Computed values

| Crystal | Space group | Case | Theory | Remark | E_f [eV per atom] | experiment |
|---|---|---|---|---|---|---|
| MgAgAu4Al2 | R-3m | - | DFT (r2SCAN) | - | -0.34 | - |
| InScLa2N4 | P4/mmm | - | DFT (PBEsol) | - | -0.96 | - |
| CuYCa3Si7 | P-6m2 | - | DFT (r2SCAN) | - | -0.51 | - |
| Pt2ScSi2 | I4/mmm | - | MACE-MPA-0 (machine-learned potential) | - | -0.92 | - |
| Ag2CaAs2 | I4/mmm | - | DFT (r2SCAN) | - | -0.45 | - |
| Al2Mg15La2 | R-3m | - | DFT (r2SCAN) | - | -0.09 | - |
| Cr2CdRb3Cl9 | P-3m1 | - | r2SCAN+U+rVV10 | - | -1.74 | - |
| Pt3RuCa2 | R-3m | - | DFT (LDA) | doubtful: it includes the strain energy of another functional's geometry | -0.71 | - |
| Mg2GaNbN4 | Pmn21 | - | DFT (r2SCAN) | - | -1.03 | - |
| Mo3Co2NiSi3 | P3m1 | - | PET-OMat-S (machine-learned potential) | - | 0.01 | - |
| ScGdS3 | Pnma | - | DFT (r2SCAN) | - | -2.28 | - |
| Cd2Pd3Na3 | P-62m | - | DFT (r2SCAN) | - | -0.26 | - |
| TiHfCa2O6 | R3 | - | r2SCAN+U | - | -3.55 | - |
| AlCuCa | P-62m | - | DFT (r2SCAN) | - | -0.25 | - |
| GaSrSbO | P6_3mc | - | DFT (r2SCAN) | - | -1.65 | - |
| ZnSeO3 | Pbca | - | LAK | - | -1.27 | ZnSeO3 (phase not stated): formation enthalpy = -155.9 kcal/mol (298 K) |
| Fe2Sr2O5 | Pbam | - | r2SCAN+U | - | -2.41 | Fe2Sr2O5 (Ima2): formation enthalpy = -509.6 kcal/mol, or -2.455 eV/atom (298 K) |
| Ga2SrS4 | Fddd | - | HSEsol | - | -1.35 | - |
| Mg2NaRbP2 | P4mm | - | DFT (r2SCAN) | - | -0.75 | - |
| Pd13Cr3 | Amm2 | - | DFT (r2SCAN) | - | -0.11 | - |
| KAuBrCl2 | C2/m | - | r2SCAN+rVV10 | - | -1.12 | - |
| NbRhCu4 | F-43m | - | r2SCAN+SOC | - | -0.15 | - |
| RuTiK2F6 | Fm-3m | - | DFT (PBEsol) | doubtful | -2.28 | - |
| InPt2Sc3 | P4/mmm | - | vdW-DF2 | doubtful: it includes the strain energy of another functional's geometry | -0.93 | - |
| Cu5SrP3 | Cmcm | - | DFT (r2SCAN) | - | -0.42 | - |
| Th2C2Se | C2/c | - | DFT (r2SCAN) | - | -1.11 | - |
| GeTe | Cmc2_1 | - | r2SCAN+rVV10 | - | -0.04 | GeTe (R3m): formation enthalpy = -33.5 kJ/mol |
| Ga2AuPdZr2 | P-3m1 | ordered P-3m1 structure with 38% unlike-atom pairs | PET-OMAD-S (machine-learned potential) | - | -0.71 | - |
| BiAsSe2 | R-3m | - | DFT (PBEsol) | - | -0.05 | - |
| VTaMgO2F8 | Cm | - | rVV10 | - | -3.14 | - |
| PdNiSr6 | P-31c | - | DFT (r2SCAN) | - | -0.15 | - |
| Cu6YO8Cl | Fm-3m | - | DFT (r2SCAN) | - | -1.28 | - |